K2PtTe2 (space group Immm), Sb on Te's site
functional: r2SCAN, against HSE06's band edges
dopant acceptor ionization energy EA − EV: 1.11 eV
deepest defect level measured from the nearest band edge: 0.42 eV